Calculated properties

Compound	Space group	experiment	Functional	Result
Cs2MnTe2	Ibam	-	r2SCAN+rVV10	heat capacity Cv at 50 K 80.5 J/(mol K); heat capacity Cv at 100 K 107.5 J/(mol K); heat capacity Cv at 200 K 119.5 J/(mol K); heat capacity Cv at 298 K 122.5 J/(mol K); heat capacity Cv at 600 K 124.0 J/(mol K); heat capacity Cv at 1000 K 124.5 J/(mol K)
SrSc4Zn5	P4/mmm	-	r2SCAN	energy above the convex hull 43 meV atom⁻¹; atomisation energy per atom 2.86 eV/atom; electronic DOS g(EF) 0.69 per eV per atom; bare linear specific-heat coefficient γb 16.3 mJ/(mol K²); volumetric mass density 4.91 g cm⁻³
MnOF	Imma	-	r2SCAN+U	heat capacity Cv at 50 K 8.1 J/(mol K); heat capacity Cv at 100 K 25.2 J/(mol K); heat capacity Cv at 200 K 47.4 J/(mol K); heat capacity Cv at 298 K 58.5 J/(mol K); heat capacity Cv at 600 K 69.9 J/(mol K); heat capacity Cv at 1000 K 72.9 J/(mol K)
Ca2Cr2O7	C2/m	-	r2SCAN+U	vibrational entropy at 50 K 21 J/(mol K); vibrational entropy at 100 K 67 J/(mol K); vibrational entropy at 200 K 162 J/(mol K); vibrational entropy at 298 K 239 J/(mol K); vibrational entropy at 600 K 402 J/(mol K); vibrational entropy at 1000 K 535 J/(mol K)
Rh4AuIn5	P4/mmm	-	r2SCAN	energy above the convex hull 39 meV atom⁻¹; atomisation energy per atom 4.15 eV/atom; electronic DOS g(EF) 0.34 per eV per atom; bare linear specific-heat coefficient γb 8.1 mJ/(mol K²); volumetric mass density 11.48 g cm⁻³; DFT+SOC formation energy -0.430 eV/atom
Mg2CoSn2	P21/m	-	r2SCAN	energy above the convex hull 110 meV atom⁻¹; atomisation energy per atom 2.98 eV/atom; electronic DOS g(EF) 0.43 per eV per atom; bare linear specific-heat coefficient γb 5.10 mJ/(mol K²); volumetric mass density 5.45 g cm⁻³; DFT+SOC formation energy -0.047 eV/atom
NiAs-type barium monoxide (BaO)	P6_3/mmc	BaO (B1, Fm-3m): linear thermal expansion coefficient 17.8 10⁻⁶/K (293 to 1148 K); BaO (Fm-3m): linear thermal expansion coefficient 12.8 10⁻⁶/K, Grüneisen parameter 1.56, heat capacity 47.78 J/(mol K); BaO (cubic, Fm-3m): linear thermal expansion coefficient 17.8 10⁻⁶/K	PBEsol	lowest q = 0 optical phonon frequency ν_opt (minus sign if imaginary) 81.80 1/cm; average linear thermal expansion coefficient at 300 K 15.65 ppm/K; in-plane (⊥ c) coefficient of linear thermal expansion at 300 K 16.18 ppm/K; αc at 300 K 14.60 ppm/K; Grüneisen γ(300 K) 1.843; isobaric heat capacity Cp at T = 300 K 47.64 J/(mol K)
W5Ge3	I4/mcm	-	r2SCAN	energy above the convex hull 225 meV atom⁻¹; atomisation energy per atom 6.21 eV/atom; electronic DOS g(EF) 0.50 per eV per atom; bare linear specific-heat coefficient γb 9.44 mJ/(mol K²); volumetric mass density 15.62 g cm⁻³; DFT+SOC formation energy 0.251 eV/atom